Q: What does DFT-PBEsol give for Zr4AsSe5 (#12)?
A: The Debye temperature derived from elastic moduli is 304.0 K.

Task: estimate the DFT-PBEsol result for Al6Cu2NiPt (#8).
Answer: Debye temperature derived from elastic moduli 488.4 K

Task: estimate the DFT-PBEsol result for PtIr5 (#65).
Answer: Debye temperature derived from elastic moduli 418.1 K

Q: What does DFT-PBEsol give for SnSrS2 (#166)?
A: The Debye temperature derived from elastic moduli is 298.6 K.